Computed values

## (1 0 0) MnMg6S8 surface (Fm-3m), top layer S, then Mg4S2, from the bulk band edges
DFT (r2SCAN) results
surface ionization potential: 5.67 eV

## (1 1 0) tetragonal strontium hafnate surface, top layer O, then Hf2O2, from the bulk band edges
hybrid DFT (HSE06) results
surface ionization potential: 6.65 eV

## (11-20) ScKSe2 surface (R3m), 17.7 Å thick film
DFT (PBEsol) results
surface ionization potential: 4.36 eV

## (0 0 1) orthorhombic zinc monoantimonide surface (Pbca)
DFT (r2SCAN) results
surface ionization potential: 4.67 eV

## (1 0 0) SnNa2Se2 surface (P2/c)
DFT (r2SCAN) results
surface ionization potential: 3.88 eV

## Cd4HgS4Se (Cm), (010) surface, 8.3 Å film
HISS results
surface ionization potential: 6.75 eV

## (1 0 0) In3P2O8 surface (I-43d), top layer half a layer of O, then P, 2 O, 3 In, 2 O, P, 4 O and P, from the bulk band edges
DFT (r2SCAN) results
surface ionization potential: 7.25 eV

## (1 0 2) In2CdGeAs4 surface (I-42m)
r2SCAN+rVV10 results
surface ionization potential: 5.08 eV